Computed values

At the r²SCAN+rVV10, from the Fermi surface level, LaY4Te6 (Cmcm, No. 63) shows a mean plasma frequency of 2.76 eV.

According to r²SCAN, from the Fermi surface, Sc3HfN4 (Pm-3m, No. 221) has a mean plasma frequency of 5.06 eV.